Formula  Space group  Functional  Result
Sr6AlMo3O14  C2  r²SCAN+U  mean atoms-in-molecules (AIM) charge on Sr 1.60 e; mean atoms-in-molecules (AIM) charge on Al 2.59 e; mean atoms-in-molecules (AIM) charge on Mo 2.40 e; mean atoms-in-molecules (AIM) charge on O -1.39 e
Sc<sub>3</sub>Ni<sub>2</sub>RhSn<sub>3</sub>  P-62m, No. 189  DFT (r2SCAN)  mean atoms-in-molecules (AIM) charge on Sc 1.54 e; mean atoms-in-molecules (AIM) charge on Ni -1.14 e; mean atoms-in-molecules (AIM) charge on Rh -1.23 e; mean atoms-in-molecules (AIM) charge on Sn -0.37 e